When Ca2NPtRu (space group P4/mmm) is calculated with r²SCAN, the Ru quadrupolar coupling magnitude is 203 MHz, the max. NQR freq. (Ru) is 60.9 MHz, the principal EFG component V_zz at the N site is -4.46 ×10²¹ V/m², the EFG asymmetry parameter η at the N site is 0.00, the N quadrupolar coupling magnitude is 2.21 MHz and the max. NQR freq. (N) is 1.65 MHz.

When Cu2NpRb2Te4 (space group C2/m) is calculated with r²SCAN+rVV10, the Cu quadrupolar coupling magnitude is 6.42 MHz and the max. NQR freq. (Cu) is 3.46 MHz.

We ran r²SCAN on Hf2MgN6Zr3 (space group C2/m) and found that its Hf quadrupolar coupling magnitude is 247 MHz and its max. NQR freq. (Hf) is 51.4 MHz.

When BaAu2GeSeS3 (space group P1) is calculated with r²SCAN+rVV10, the Ge quadrupolar coupling magnitude is 3.14 MHz, the max. NQR freq. (Ge) is 0.481 MHz, the principal EFG component V_zz at the Se site is -29.1 ×10²¹ V/m² and the EFG asymmetry parameter η at the Se site is 0.83.

When Co3Sc2Ti (space group Cmmm) is calculated with r²SCAN, the Ti quadrupolar coupling magnitude is 5.93 MHz and the max. NQR freq. (Ti) is 1.25 MHz.

We ran r²SCAN on HfPd5Zr2 (space group Pbam) and found that its Zr quadrupolar coupling magnitude is 14.5 MHz and its max. NQR freq. (Zr) is 4.34 MHz.

When Ca2NSrZn (space group P4/mmm) is calculated with r²SCAN+rVV10, the Ca quadrupolar coupling magnitude is 9.84 MHz, the max. NQR freq. (Ca) is 2.11 MHz, the principal EFG component V_zz at the Zn site is 1.26 ×10²¹ V/m², the EFG asymmetry parameter η at the Zn site is 0.00, the Zn quadrupolar coupling magnitude is 3.72 MHz and the max. NQR freq. (Zn) is 1.12 MHz.

We ran r²SCAN+U on CsTiVF6 (space group Imma) and found that its Ti quadrupolar coupling magnitude is 39.3 MHz, its max. NQR freq. (Ti) is 7.53 MHz, its principal EFG component V_zz at the V site is -2.27 ×10²¹ V/m², its EFG asymmetry parameter η at the V site is 0.42, its V quadrupolar coupling magnitude is 2.86 MHz and its max. NQR freq. (V) is 0.601 MHz.